Calculated properties

Crystal & Space group & Functional & Remark & Result \\
\hline
Mg3CoCr8F48 & P-1 & r2SCAN+U+rVV10 & the magnetic order is undecided & total spin moment 5.00 μB/formula unit \\
Na3CePu2Se6 & C2/m & r2SCAN+rVV10 & - & net magnetic moment 0.00 μB per formula unit \\
NaScBi & I4/mmm & r2SCAN+rVV10 & - & net magnetic moment 0.9 μB/formula unit \\
Fe$_4$PdV & F$\bar{4}$3m & r2SCAN+rVV10 & doubtful & total magnetic moment 8.12 μB per formula unit \\